We ran r2SCAN on orthorhombic Pa-U-Co compound PaUCo₂ in Pmma and found that its unit-cell volume is 144.0 Å³ and its number of formula units Z is 2.

When tetragonal copper indium aluminum selenide (Cu₂InAlSe₄) in I4̄ is calculated with PBEsol, the unit cell volume is 362.1 Å³, the number of atoms in the cell is 16 and the volume per atom is 22.63 Å³.

We ran PBEsol on HfTi2N2 in Immm and found that its cell volume V (10 atoms) is 120.8 Å³.

We ran vdW-DF2 on monoclinic Co₂NiCl₅Br in Cm and found that its conventional cell volume is 421.7 Å³ and its number of formula units Z is 2.

When γ-gallium selenide in R3m is calculated with PET-MAD-S 1.6+D3(BJ) (machine-learned potential), the conventional cell volume (hexagonal axes) is 292.7 Å³ and the number of atoms in the cell is 12.

When rhombohedral Pb₇Se₆Te in R3m is calculated with PBEsol, the unit cell volume (hexagonal axes) is 1572 Å³ and the number of formula units Z is 3.

When CsRbLi2TiSe4 in P2 is calculated with r2SCAN, the unit cell volume is 269.0 Å³ and the number of atoms in the cell is 9.

When SiBr4 in I-42m is calculated with HSE06+D3, the volume of the unit cell (10 atoms) is 376.4 Å³.

We ran optB88-vdW on trigonal hafnium titanium telluride (Hf₂TiTe₆) in P3̄m1 and found that its conventional cell volume (Z = 1) is 274.7 Å³.

When monoclinic tantalum niobium vanadium selenide (TaNbV₂Se₁₀) in Cm is calculated with PBE+D3(BJ), the unit cell volume is 763.7 Å³ and the number of formula units Z is 2.

When trigonal In-Sn compound In₂Sn₇ in P3̄1m is calculated with r2SCAN, the unit-cell volume (Z = 1) is 245.3 Å³.

We ran MACE-MPA-0 (machine-learned potential) on rhombohedral bismuth aluminum oxide (BiAl₃O₆) in R3 and found that its cell volume (hexagonal axes) is 309.5 Å³, its number of atoms in the cell is 30 and its volume per atom is 10.32 Å³.

When Pd4Ni5 in I4/mmm is calculated with PET-OMat-S (machine-learned potential), the volume of the unit cell (18 atoms) is 232.4 Å³.

We ran PET-OMAD-S (machine-learned potential) on monoclinic Tl₃AsSe₂S in Cm and found that its volume of the conventional unit cell (14 atoms) is 378.4 Å³.

When hexagonal hafnium zirconium platinum antimonide (Hf₃Zr₃PtSb₂) in P6̄2m is calculated with PET-OMat-S (machine-learned potential), the conventional cell volume is 195.8 Å³ and the number of atoms in the cell is 9.

We ran PET-OMat-S (machine-learned potential) on tetragonal Ru-Ir-Ni-Al compound RuIrNi₃Al₅ in P4mm and found that its unit cell volume is 127.1 Å³ and its number of formula units Z is 1.

When orthorhombic nickel vanadium oxide (NiVO₄) in Imma is calculated with r2SCAN, the unit cell volume (Z = 4) is 234.0 Å³ and the volume per atom is 9.751 Å³.

We ran r2SCAN on tetragonal Zr-Ir-Au-Al compound ZrIr₅AuAl₃ in P4/mmm and found that its conventional cell volume is 292.0 Å³ and its number of atoms in the cell is 20.

When monoclinic C₁₂H₇LaN₂O₇ in Cc is calculated with r2SCAN+rVV10, the unit-cell volume (116 atoms) is 1179 Å³.

When rhombohedral KZn₄AsP₂ in R3m is calculated with r2SCAN, the volume of the unit cell (hexagonal axes) is 491.8 Å³, the number of atoms in the cell is 24 and the volume per atom is 20.49 Å³.

We ran r2SCAN on zinc-blende gallium phosphide in F4̄3m and found that its volume of the conventional unit cell is 161.7 Å³, its number of formula units Z is 4 and its volume per atom is 20.22 Å³.

We ran r2SCAN+D3(BJ)-ATM on rhombohedral indium gallium antimonide (InGaSb₂) in R3m and found that its cell volume V (hexagonal axes) is 758.7 Å³, its number of formula units Z is 6 and its volume per atom is 31.61 Å³.

When monoclinic barium phosphide (BaP₃) in C2/m is calculated with r2SCAN+rVV10, the unit cell volume is 393.4 Å³ and the number of formula units Z is 4.

We ran r2SCAN on vacancy-ordered double perovskite Cs2PtBr6 in Fm-3m and found that its volume of the conventional unit cell is 1259 Å³ and its number of formula units Z is 4.